[HSE06] cubic diamond (C), Si_{C}–v_{C} pair (remark: shallow levels aren't counted): most positive stable charge state = 1 e, lowest stable charge state = -2 e